r²SCAN + spin-orbit coupling gives P (space group P2/m, #10) a hole-band spin splitting of 0.00 meV, a linear-in-k valence-band spin-splitting parameter of 0.00 eV Å, a conduction-band spin splitting of 0.00 meV and a SOC-induced spin-splitting parameter α (conduction band) of 0.00 eV Å.
r²SCAN + spin-orbit coupling predicts that C6H4Cl8N2P4 (space group P21/c, #14) has a hole-band spin splitting of 0.00 meV, a linear-in-k valence-band spin-splitting parameter of 0.00 eV Å, a conduction-band spin splitting of 0.00 meV and a SOC-induced spin-splitting parameter α (conduction band) of 0.00 eV Å.
r²SCAN + spin-orbit coupling gives scandium aluminum oxide (Sc3Al5O12) (space group Ia-3d, #230) a hole-band spin splitting of 0.00 meV, a linear-in-k valence-band spin-splitting parameter of 0.00 eV Å, a conduction-band spin splitting of 0.00 meV and a SOC-induced spin-splitting parameter α (conduction band) of 0.00 eV Å.
r²SCAN + spin-orbit coupling gives C9H20O4S2 (space group P-1, #2) a hole-band spin splitting of 0.00 meV, a linear-in-k valence-band spin-splitting parameter of 0.00 eV Å, a conduction-band spin splitting of 0.00 meV and a SOC-induced spin-splitting parameter α (conduction band) of 0.00 eV Å.
r²SCAN + spin-orbit coupling gives radium calcium telluride (Ra2CaTe3) (space group P-3m1, #164) a hole-band spin splitting of 0.00 meV, a linear-in-k valence-band spin-splitting parameter of 0.00 eV Å, a conduction-band spin splitting of 0.00 meV and a SOC-induced spin-splitting parameter α (conduction band) of 0.00 eV Å.
r²SCAN + spin-orbit coupling predicts that LaMgB5O10 (space group P21/c) has a hole-band spin splitting of 0.00 meV, a linear-in-k valence-band spin-splitting parameter of 0.00 eV Å, a conduction-band spin splitting of 0.00 meV and a SOC-induced spin-splitting parameter α (conduction band) of 0.00 eV Å.
r²SCAN + spin-orbit coupling gives ordered SnAs0.5P0.5 (space group R3m, #160) a hole-band spin splitting of 0.00 meV, a conduction-band spin splitting of 0.00 meV and a SOC-induced spin-splitting parameter α (conduction band) of 0.08 eV Å.
r²SCAN + spin-orbit coupling predicts that vanadium cobalt antimonide (V4Co5Sb5) (space group I-4, #82) has a hole-band spin splitting of 0.00 meV, a linear-in-k valence-band spin-splitting parameter of 0.07 eV Å and a conduction-band spin splitting of 0.00 meV.